Calculated properties

## Ga₃SbN₄ (P3m1)
GFN1-xTB (tight binding) results
cell volume V (Z = 1): 109.1 Å³
volume per atom: 13.64 Å³

## hafnium trialuminide (Fmmm)
PBEsol results
cell volume V: 271.0 Å³
number of formula units Z: 4
volume per atom: 16.94 Å³

## Ga₅Al₃As₈ (R3m)
r²SCAN results
cell volume V (hexagonal axes, 48 atoms): 1095 Å³

## nordenskiöldine (CaSn(BO₃)₂)
r²SCAN results
cell volume V (hexagonal axes, Z = 3): 330.3 Å³
volume per atom: 11.01 Å³